DFT results

## tetragonal barium palladium phosphide (BaPd2P) (space group I4_1/amd)
r2SCAN results
density of states N(E) averaged over approximately E_F ± 0.4 eV: 0.363 states/eV per atom

## hexagonal Mg6ZnAl intermetallic (space group P-6m2), neutral aluminum vacancy defect (v_Al), 48-atom cell
r2SCAN results
remark: doubtful
density of states N(E) averaged over approximately E_F ± 0.4 eV: 0.324 states/eV per atom

## orthorhombic Sc4AgAl3 intermetallic (space group Pmmm)
rMS-RPBEl results
density of states N(E) averaged over approximately E_F ± 0.4 eV: 0.630 states/eV per atom

## orthorhombic hafnium cobalt arsenide (HfCoAs) (space group Pnma)
r2SCAN results
density of states N(E) averaged over approximately E_F ± 0.4 eV: 0.394 states/eV per atom

## rhombohedral Fe2Co2Pt intermetallic (space group R3m)
PBEsol results
density of states N(E) averaged over approximately E_F ± 0.4 eV: 1.109 states/eV per atom
spin polarization near the Fermi level: -47.81 %
max. atomic spin moment m_s: 2.727 Bohr magnetons

## trigonal tungsten aluminum nitride (W5AlN6) (space group P3m1)
SCAN results
density of states N(E) averaged over approximately E_F ± 0.4 eV: 0.536 states/eV per atom

## monoclinic cobalt platinum nickel silicide (CoPt4Ni3Si8) (space group Pm), gold dopant on a platinum site (Au_Pt) (site 1 of 4), 1 in 8
HSE06 results
density of states N(E) averaged over approximately E_F ± 0.4 eV: 0.188 states/eV per atom

## monoclinic TiZrSe2S2 (space group P2/m), 2 + 2 superlattice
rev-vdW-DF2 results
density of states N(E) averaged over approximately E_F ± 0.4 eV: 0.242 states/eV per atom

## hexagonal Au3Ag3Al2 intermetallic (space group P-62m), mercury dopant on a gold site (Hg_Au), 1 in 9
r²SCAN-L results
density of states N(E) averaged over approximately E_F ± 0.4 eV: 0.230 states/eV per atom

## Mn5S6 (space group P-31c)
r2SCAN results
remark: not the ground state
density of states N(E) averaged over approximately E_F ± 0.4 eV: 0.385 states/eV per atom
spin polarization near the Fermi level: 93.91 %
max. atomic spin moment m_s: 4.336 Bohr magnetons

## cubic CaYAgIn intermetallic (space group F-43m), neutral silver on the calcium site (Ag_Ca), 32-atom cell
HSE06 results
density of states N(E) averaged over approximately E_F ± 0.4 eV: 0.413 states/eV per atom

## tetragonal Mn2Ni2PdCu intermetallic (space group I4mm)
v2-sregTM results
density of states N(E) averaged over approximately E_F ± 0.4 eV: 0.481 states/eV per atom
spin polarization near the Fermi level: -20.53 %
max. atomic spin moment m_s: 3.754 Bohr magnetons

## rhombohedral Ga2ZnCuZr2Hf2 (space group R3m), 4 + 4 superlattice
optB88-vdW results
density of states N(E) averaged over approximately E_F ± 0.4 eV: 0.687 states/eV per atom

## monoclinic Sn3MoS4Te4 (space group Cm)
r2SCAN results
density of states N(E) averaged over approximately E_F ± 0.4 eV: 0.471 states/eV per atom

## Sr2LaCu9 (space group C2/m)
HSE06 results
density of states N(E) averaged over approximately E_F ± 0.4 eV: 0.416 states/eV per atom

## cubic MgRuIrSn intermetallic (space group F-43m), antimony dopant on a tin site (Sb_Sn), 12.5% Sb
PBEsol results
density of states N(E) averaged over approximately E_F ± 0.4 eV: 0.400 states/eV per atom

## tetragonal Pt3AuPd2Cu6 intermetallic (space group I4mm), +1.5% biaxial strain in the (100) plane
SG4 results
remark: doubtful: the average over energy may be far from the value at the Fermi level itself, and can even change the other way
density of states N(E) averaged over approximately E_F ± 0.4 eV: 0.844 states/eV per atom

## trigonal WTaSSe3 (space group P-3m1), at 8 GPa
vdW-DF2 results
density of states N(E) averaged over approximately E_F ± 0.4 eV: 0.364 states/eV per atom

## orthorhombic GaIn2BSb4 (space group Pmm2)
r2SCAN results
density of states N(E) averaged over approximately E_F ± 0.4 eV: 0.065 states/eV per atom

## monoclinic Y4C2Te (space group P2_1/m)
r²SCAN+D3(BJ) results
density of states N(E) averaged over approximately E_F ± 0.4 eV: 0.463 states/eV per atom

## Cr4BC (space group P4/nbm), 1 + 1 superlattice
PBEsol results
density of states N(E) averaged over approximately E_F ± 0.4 eV: 0.836 states/eV per atom
modulus of rigidity (Hill average): 188.0 GPa
VRH Young's modulus: 475.0 GPa
Hill-averaged Poisson ratio: 0.263
v_L (polycrystal): 9.021 km s⁻¹
S-wave velocity of the polycrystalline material: 5.112 km s⁻¹

## rhombohedral Sc2SbS (space group R-3m)
MS2 results
density of states N(E) averaged over approximately E_F ± 0.4 eV: 0.430 states/eV per atom

## Hf2FeCu (space group Fm-3m), neutral Cu-on-Hf antisite, 32-atom cell
r²SCAN+rVV10 results
density of states N(E) averaged over approximately E_F ± 0.4 eV: 0.698 states/eV per atom
spin polarization near the Fermi level: -11.10 %
cell spin magnetic moment: 3.943 Bohr magnetons
max. atomic spin moment m_s: 1.672 Bohr magnetons

## tetragonal barium tungsten oxide (BaW2O4) (space group I4_1/amd)
r2SCAN results
density of states N(E) averaged over approximately E_F ± 0.4 eV: 0.723 states/eV per atom

## MgAgSeSO6 (space group Cm)
r2SCAN results
density of states N(E) averaged over approximately E_F ± 0.4 eV: 0.259 states/eV per atom
maximum zone-centre vibrational frequency of the computational cell: 1106 1/cm

## Au6Sn2BiSb3 (space group Amm2)
r2SCAN results
density of states N(E) averaged over approximately E_F ± 0.4 eV: 0.437 states/eV per atom
maximum zone-centre vibrational frequency of the computational cell: 141.9 1/cm
mixing energy relative to Au3SnSb2 and Au3SnBi2 in the I4/mmm structure: 2.991 meV atom⁻¹

## 6H-BaRuO3 (space group P63/mmc), H substituting for O (site 1 of 2), 1 in 18
r2SCAN results
density of states N(E) averaged over approximately E_F ± 0.4 eV: 0.618 states/eV per atom